DFT results

## rubidium rhodium oxide (RbRhO2) [#166]
SevenNet-0 (machine-learned potential) results
lowest zone-center optical phonon frequency (negative if imaginary): 71.98 cm^-1